DFT (PBEsol) run on Cd2SSe [R-3m, No. 166] finished: unit cell volume (hexagonal axes, 12 atoms) = 252.9 Å³
DFT (PBEsol) run on HfZrCN [P4/mmm, No. 123] finished: unit cell volume (Z = 1) = 48.16 Å³
vdW-DF3-opt1 run on B3As2Sb [P-4m2, No. 115] finished: unit cell volume = 181.8 Å³, number of atoms in the cell = 12
r2SCAN meta-GGA run on PtCoAl4 [I422, No. 97] finished: unit cell volume (Z = 2) = 179.8 Å³
DFT (PBE) run on Sn4Ge3Si5 [Cm] finished: unit cell volume = 669.3 Å³, number of atoms in the cell = 24
r2SCAN meta-GGA run on Na2MnUSe4 [P2/m] finished: unit cell volume (8 atoms) = 196.2 Å³
r2SCAN+rVV10 run on Sr2C3 [C2/m] finished: unit cell volume (Z = 2) = 171.8 Å³
PET-MAD-S 1.6 (machine-learned potential) run on Hf4TiN5 [I4/mmm, No. 139] finished: unit cell volume = 225.9 Å³, number of formula units Z = 2, volume per atom = 11.29 Å³
r2SCAN meta-GGA run on Ag2Sb [C2/m, No. 12] finished: unit cell volume = 247.6 Å³, number of formula units Z = 4
r2SCAN meta-GGA run on Pt2NiGe [Fmmm] finished: unit cell volume = 443.8 Å³, number of formula units Z = 8, volume per atom = 13.87 Å³
r2SCAN meta-GGA run on Sn3SiGe4 [P-43m] finished: unit cell volume = 213.6 Å³, number of formula units Z = 1
DFT (PBE) run on B2 ruthenium aluminide finished: unit cell volume = 27.11 Å³, number of formula units Z = 1